Formula & Space group & Theory & Pr site magnetic moment without 4f moments [μ_B] & Fe site magnetic moment without 4f moments [μ_B] \\
\hline
PrFeGe$_3$ & I4mm & r2SCAN & -0.08 & 1.55 \\